DFT results

| crystal | symmetry | case | experiment | method | remark | result |
|---|---|---|---|---|---|---|
| HfZr$_{5}$ | P6/mmm | Hf/Zr site exchange, charge: 0 | - | r²SCAN | - | energy to exchange two nearby atoms 0.01 eV |
| SrGdO$_{4}$ | Cm | fixed SrLaO$_{4}$ cell | - | PBEsol | doubtful: the cells may be in different spin or electronic states, so their differences needn't come from the stated change | lowest optical phonon at the zone centre (negative if imaginary) 100.5 cm⁻¹ |
| VMoP2 | P-3m1 | (10-10) surface, 10.9 Å film | - | AM05 | doubtful: it includes the strain energy of another functional's geometry | surface energy 1.99 J/m² |
| RbMnInI$_{4}$ | P2$_{1}$/m | - | - | r2SCAN+U+rVV10 | - | energy above hull 34 meV/atom; density 4.38 g/cm³; formation energy with spin-orbit coupling -0.953 eV/atom |
| C2/c Ta2O5(110) on Pnma MoO3(100) | - | - | - | r2SCAN+rVV10 with HSE06 band edges | - | valence offset (film less substrate) 2.30 eV; conduction offset (film less substrate) 3.78 eV |
| RbLuSe$_{2}$ | R$\bar{3}$m | hole transport | - | HSE06 with spin–orbit coupling | - | highest power factor over relaxation time (300 K) 4.3 ×10¹⁰ W/(m K² s); highest power factor over relaxation time (600 K) 11 ×10¹⁰ W/(m K² s); highest power factor over relaxation time (900 K) 19 ×10¹⁰ W/(m K² s) |
| TlTmSe$_{2}$ | R$\bar{3}$m | - | - | r2SCAN and r2SCAN+rVV10 | - | highest polar longitudinal frequency 202 cm-1 |
| CoF$_{3}$ | I4/mcm | - | CoF3 (R-3c): ordered moment = 4.4 μB (for Co, 4.2 K) | r2SCAN+U | - | largest spin moment within a sphere 3.09 μB; best other order less best altermagnet -32 meV per magnetic atom |